| Crystal | Symmetry | Method | Result |
|---|---|---|---|
| La₂SrP | R3m | MACE-MPA-0 (machine-learned potential) | conventional cell volume (hexagonal axes) 465.2 Å³; number of atoms in the cell 12 |
| NbZrSb | Fmmm | r²SCAN | conventional cell volume (24 atoms) 508.9 Å³ |
| Sn₄Au₄Cu₃In | C2/m | PET-OMat-S (machine-learned potential) | conventional cell volume (24 atoms) 479.4 Å³ |
| PtRb₂H₄ | I4/mmm | GGA-PBE | conventional cell volume 304.1 Å³; number of formula units Z 2 |
| beta-Sn₃N₄ | - | r²SCAN | conventional cell volume 233.0 Å³; number of formula units Z 2 |
| Hf₅C₂ | I4₁/a | r²SCAN | conventional cell volume (112 atoms) 1958 Å³; volume per atom 17.48 Å³ |
| Ga₄In₂PSbAs₄ | Pm | SevenNet-l3i5 (machine-learned potential) | conventional cell volume (12 atoms) 312.7 Å³ |
| Pb₂La₄Br | I4̄2d | GGA-PBE | conventional cell volume (Z = 4) 932.1 Å³ |
| ZnMgO₂ | P3m1 | PET-OMAD-S+D3(BJ) (machine-learned potential) | conventional cell volume 46.47 Å³; number of atoms in the cell 4; volume per atom 11.62 Å³ |
| Ra6Pt2TlBi | Amm2 | r2SCAN+rVV10 | conventional cell volume (Z = 2) 876.0 Å³ |
| YSc5Se3S3 | Cm | HSE | conventional cell volume (Z = 2) 466.4 Å³; volume per atom 19.44 Å³ |
| InAsS₂ | P6̄m2 | rVV10 | conventional cell volume (Z = 1) 97.85 Å³ |
| BiAg₆SbS₄Se₄ | P1 | PET-MAD-S 1.6 (machine-learned potential) | conventional cell volume 410.3 Å³; number of atoms in the cell 16 |
| Sn₂Ca₃SrO₈ | Pm | PBEsol+D3(BJ) | conventional cell volume 183.0 Å³; number of formula units Z 1 |
| VZnCaO₄ | Imma | HISS | conventional cell volume 337.8 Å³; number of formula units Z 4 |
| FeNi3 | Pmmm | GGA-PBE | conventional cell volume (Z = 1) 44.39 Å³; volume per atom 11.10 Å³ |
| In₇Cu₄La₃ | C2/m | r²SCAN | conventional cell volume 634.8 Å³; number of formula units Z 2 |
| InAuNi₂ | P4/mmm | PET-OMat-S (machine-learned potential) | conventional cell volume 59.12 Å³; number of atoms in the cell 4 |
| Cu₂BaSe₂ | I4/mmm | HSE | conventional cell volume (Z = 2) 217.7 Å³; volume per atom 21.77 Å³ |
| TiAlNaO₄ | P6̄ | r²SCAN | conventional cell volume 205.6 Å³; number of formula units Z 3 |
| AlYSc₄N₆ | Amm2 | PET-OMat-S (machine-learned potential) | conventional cell volume 281.4 Å³; number of atoms in the cell 24 |
| Al₃NAs₂ | I4̄m2 | PBE+D3(BJ) | conventional cell volume (12 atoms) 214.5 Å³; volume per atom 17.88 Å³ |
| Zn₂Cu₄Si₂TeSe₇ | P1 | PET-OMAD-S (machine-learned potential) | conventional cell volume (16 atoms) 341.8 Å³ |
| Sn₂STe₃ | Cm | rVV10 | conventional cell volume 417.6 Å³; number of formula units Z 2 |
| AlGaYLa | Amm2 | r²SCAN | conventional cell volume (8 atoms) 215.7 Å³ |
| Al₃Er₂N₅ | Cmc2₁ | r²SCAN | conventional cell volume 481.6 Å³; number of atoms in the cell 40; volume per atom 12.04 Å³ |
| CuAl2Se3I | Cm | r2SCAN+D3(BJ)-ATM | conventional cell volume 349.6 Å³; number of atoms in the cell 14 |
| KTaS3 | R3c | r²SCAN | conventional cell volume (hexagonal axes, Z = 6) 694.7 Å³ |
| Hf₂Se₃Te | Cm | rev-vdW-DF2 | conventional cell volume 319.5 Å³; number of formula units Z 2 |
| OsYGe₃ | I4mm | DFT-LDA | conventional cell volume (10 atoms) 184.0 Å³ |
| Co₃Ir₂ | C2/m | GGA-PBEsol | conventional cell volume (10 atoms) 121.5 Å³ |
| 3C-AlN | - | PET-OMAD-S+D3(BJ) (machine-learned potential) | conventional cell volume 82.48 Å³; number of atoms in the cell 8; volume per atom 10.31 Å³ |